First-principles data

Formula & Symmetry & Theory & Remark & Bulk/shear modulus ratio & P-wave velocity V$_{P}$ [km s⁻¹] & Transverse sound velocity [km s⁻¹] & Average sound speed v$_{avg}$ [km s⁻¹] & Debye temperature [K] & Minimal lattice thermal conductivity (k$_{min}$) [W/m·K] \\
\hline
RbMo6Se7 & No. 148 & r2SCAN & metallic, and in good metals electrons carry most of the heat & 2.43 & 2.98 & 1.54 & 1.72 & 178 & 0.40 \\